We ran PET-OMat-S (machine-learned potential) on a neutral indium-site vacancy (site 2 of 2) in Al$_{3}$GaIn$_{2}$Sb$_{6}$ (space group P3m1) (36-atom cell, from the pure elements) and found that its formation energy is 1.96 eV.